| Crystal | Space group | Case | Method | Remark | Result |
|---|---|---|---|---|---|
| Cd4Te3O | P-43m | - | PET-OMat-S (machine-learned potential) | - | Voigt–Reuss–Hill shear modulus 11.00 GPa; Hill-averaged Young's modulus 30.41 GPa; highest Γ-point phonon frequency of the simulation cell 307.4 cm^-1; enthalpy of mixing ΔH_mix from the F-43m end members CdTe and CdO 100.6 meV/atom; Poisson's ratio from the Hill-averaged bulk and shear moduli 0.382; aggregate compressional wave velocity V_P 3.155 km s⁻¹ |
| TaAu | Cmme | at 10 GPa | DFT-r2SCAN | without LO-TO splitting | ω_max(Γ) 201 cm^-1 |